Calculated properties

r2SCAN+U+rVV10 predicts that tetragonal SrCuF4 (No. 140) has a crystallographic density Dx of 4.52 g/cm3 and a ΔE vs. competing phases of -8 meV per atom.

DFT-r2SCAN gives cubic PbCu6O8 (No. 225) a crystallographic density Dx of 6.04 g/cm3, a ΔE vs. competing phases of 13 meV per atom and an atomization energy per atom of 4.06 eV atom⁻¹. In the lab, it shows a density of 6.1 g/cm³ (murdochite, calculated from unit cell, X-ray).